DFT results

With r2SCAN meta-GGA, we obtain for Sr₃Ca₁₂Zn (P4/mmm) a zinc electric field gradient (V_zz) of 3.44 ×10²¹ V/m², an asymmetry parameter of the electric field gradient at Zn of 0.00, a magnitude of C_Q(Zn) of 10.1 MHz and a highest ν_NQR(Zn) of 3.04 MHz. Calculations on interstitial H in Ag2HgSnTe2S2 (C2) with HSE06 hybrid DFT yield a (+/0) defect level above the top of the valence band of 0.65 eV and a (+/0) defect level below the bottom of the conduction band of 0.00 eV. Calculations on Ni₂Cu₂Zn₃ (Cmmm) with r2SCAN meta-GGA yield a PDOS(E_F) of nickel 3d orbitals per eV per atom of Ni of 0.46, a PDOS(E_F) of copper 3d orbitals per eV per atom of Cu of 0.073 and a PDOS(E_F) of zinc 3d orbitals per eV per atom of Zn of 0.010. Calculations on ScFeSi (I4/mmm) with r2SCAN meta-GGA yield a C_abs/V of a small sphere in water (400–700 nm) of 18 μm²/μm³ and a C_abs/V of a small sphere in water (700–1350 nm) of 6.0 μm²/μm³. Calculations on Ba₆Ti₅OS₁₅ (C222₁) with r2SCAN meta-GGA yield an oxygen electric field gradient (V_zz) of -1.77 ×10²¹ V/m², an asymmetry parameter of the electric field gradient at O of 0.25, a magnitude of C_Q(O) of 1.10 MHz and a highest ν_NQR(O) of 0.325 MHz. With r2SCAN meta-GGA, we obtain for Sc6P5S (C2/m) an average Bader charge of Sc of 1.71 e, an average Bader charge of P of -1.76 e and an average Bader charge of S of -1.45 e. With HSE06 hybrid DFT, we obtain for Cl replacing S in Mg₃SeS₂ (Immm) (remark: further charges may be stable) a (+/0) defect level above the top of the valence band of 3.20 eV and a (+/0) defect level below the bottom of the conduction band of 0.02 eV. With r2SCAN+rVV10, we obtain for Co₂MnSn(110) (Fm3̄m) on top of C(110) (Fd3̄m) a shortest nearest-neighbor distance across the interface of 1.88 angstrom. With r2SCAN meta-GGA, we obtain for Cu₂Sc₂Ge₄O₁₃ (P2₁/m) a m_e* along b of 21 m0. With r2SCAN+rVV10, we obtain for C₂₄H₁₆Br₄Cu₂FeN₈ (P1̄) an energy above hull (E_hull) of 339 meV per atom, a cohesive energy (E_coh) of 5.02 eV/atom and a density of 2.39 g/cm³. With r2SCAN meta-GGA, we obtain for La₂Zn₂Ga (C2/m) a formation energy from the elements of -0.5 eV/atom. Calculations on SnSi₅ (Imm2) with GGA-PBEsol yield a lowest optical-branch frequency at the BZ center (negative for an imaginary mode) of 85.94 cm^-1, an isotropic average of the lattice thermal conductivity tensor at 300 K of 36.91 W/(m·K) and an isotopically pure lattice thermal conductivity κ_pure at 300 K, averaged over x, y and z of 39.67 W/(m·K).